Computed values

Task: estimate the PBEsol result for ordered Ga2.5Al0.5NSb2 (P3m1).
Answer: conventional cell volume (12 atoms) 271.9 Å³